First-principles data

crystal  space group  system  functional  remark  result
TaHf3Se6Te2  #10  -  r2SCAN+rVV10  -  softest optical mode frequency at q = 0 (negative if unstable) 20.22 1/cm
GaPSe4  #82  temp. 300 K  r2SCAN+rVV10  -  third-order force as a percentage of the second-order force for classical thermal displacements 16; Γ_4ph as a percentage of Γ_total for heat-carrying phonons 11; off-diagonal contribution to lattice thermal conductivity in percent 1
C14H12N2O5  #2  -  r2SCAN+rVV10  -  CBM effective mass 19.00 m₀
In7Ni3  #229  (111) facet, nonmagnetic calculation  r2SCAN  -  surface energy σ 0.90 J/m^2
AgIn0.9Al0.1O2  #166  random substitutional alloy  r2SCAN  -  alloy mixing energy E_mix 13.6 meV atom⁻¹; symmetric Margules parameter W 0.604 eV per shared site; ρ 7.12 g/cm3; excess volume relative to Vegard's law -0.1 %
CaGeSe2  #6  -  r2SCAN + SOC  The undoped crystal's own electrons and holes change the coefficient by 10 μV/K or more up to 10¹⁸ per cm³ at 900 K, and the second set's often at heavier doping and lower temperature too. Those values hang on the gap, and on giving electrons and holes the same relaxation time. r2SCAN usually makes a gap too narrow. HSE06 gives these bands a gap of 1.05 eV  S (undoped, 600 K) -79 uV/K; S (undoped, 900 K) -63 uV/K
tetragonal PbCsBr3  -  -  r2SCAN + SOC  -  σ/τ at zero doping and T = 600 K 4e-05 ×10¹⁸ per Ω m s; σ/τ at zero doping and T = 900 K 0.0026 ×10¹⁸ per Ω m s
CuCoSrGe2  #119  -  MACE-MPA-0 (machine-learned potential)  without LO-TO splitting  highest Γ-point phonon frequency 220 1/cm
Pd6Fe2Sb  #69  -  r2SCAN  -  Fe 3d orbital occupancy per atom 6.4; mean energy of the filled iron 3d states measured from the Fermi level -3.91 eV; Pd 4d orbital occupancy per atom 9.4; mean energy of the filled palladium 4d states measured from the Fermi level -3.04 eV; Sb 5s orbital occupancy per atom 1.5; mean energy of the filled antimony 5s states measured from the Fermi level -10.59 eV
Bi2Pd4Zr3Sb2  #121  -  r2SCAN  -  r2SCAN band gap without spin-orbit coupling 0.50 eV
CaBi2SnO6  R3  neutral O vacancy (3-fold site), 40-atom cell, from the pure elements  HSE06  -  formation enthalpy 3.81 eV
R-3m NaYS2(0001) on Pnnm InS(010)  -  -  r2SCAN+rVV10  -  work of separation 0.30 J/m^2; d_min (film–substrate) 2.88 Å; interfacial dipole energy -1.71 eV